Computed values

EAM (force field) predicts that orthorhombic Co2PtPd (Pmmm, orthorhombic) has a cell volume of 51.87 Å³, a number of formula units Z of 1 and a volume per atom of 12.97 Å³.
MACE-MPA-0 (machine-learned potential) predicts that orthorhombic Al2Ni (Pnma, orthorhombic) has a cell volume (Z = 4) of 161.2 Å³.
vdW-DF2 predicts that Lu5Si3 (P63/mcm) has a cell volume (Z = 2) of 377.6 Å³.
LDA predicts that trigonal Ge2SbGaS5 (P3m1, trigonal) has a cell volume of 174.6 Å³ and a number of atoms in the cell of 9.
r2SCAN predicts that hexagonal TlPb (P63/mmc, hexagonal) has a cell volume (4 atoms) of 122.3 Å³ and a volume per atom of 30.58 Å³.
PET-OMat-S (machine-learned potential) gives orthorhombic TlInAsBr (Fmmm, orthorhombic) a cell volume (Z = 8) of 988.1 Å³ and a volume per atom of 30.88 Å³.
r2SCAN+rVV10 predicts that NaAg2SI (Amm2) has a cell volume of 478.0 Å³ and a number of formula units Z of 4.
r2SCAN predicts that orthorhombic BaPtTe2 (Cmcm, orthorhombic) has a cell volume (16 atoms) of 549.4 Å³ and a volume per atom of 34.34 Å³.
r2SCAN gives Ta2O5 (C2/m) a cell volume (Z = 16) of 1476 Å³ and a volume per atom of 13.18 Å³.
r2SCANh gives triclinic Ti4Sn14IrAsO40 (P-1, triclinic) a cell volume of 686.4 Å³, a number of formula units Z of 1 and a volume per atom of 11.44 Å³.
r2SCAN gives Pt (P63/mmc) a cell volume of 61.35 Å³ and a number of atoms in the cell of 4.
rev-vdW-DF2 predicts that rhombohedral Ge2BiSbTe5 (R3m, rhombohedral) has a cell volume (hexagonal axes) of 844.4 Å³ and a number of formula units Z of 3.
r2SCAN gives orthorhombic Y3PdGe2 (Pnma, orthorhombic) a cell volume (Z = 4) of 561.1 Å³.
PW91 predicts that 4H-carborundum has a cell volume (8 atoms) of 83.99 Å³.
r2SCAN predicts that tetragonal Sr5Zn2Bi (I4/mcm, tetragonal) has a cell volume (Z = 4) of 1162 Å³ and a volume per atom of 36.31 Å³.
HSE06 gives NaBeH3 (P212121) a cell volume (20 atoms) of 204.4 Å³ and a volume per atom of 10.22 Å³.